{"formula": "CsErTe2", "sg": "R-3m", "xc": "r²SCAN+rVV10", "remark": "4f moments left out", "total magnetic moment [μB/formula unit]": 0.00}
{"formula": "Ta4FeSi3", "sg": "I4/mcm", "xc": "r2SCAN", "total magnetic moment [μB/formula unit]": 2.49}
{"formula": "Ni4CuRh3", "sg": "P4/mmm", "xc": "PBEsol", "remark": "another spin order may be lower", "total magnetic moment [μB/formula unit]": 0.54}
{"formula": "MnBa3N3", "sg": "P63/m", "xc": "r2SCAN", "total magnetic moment [μB/formula unit]": 0.00}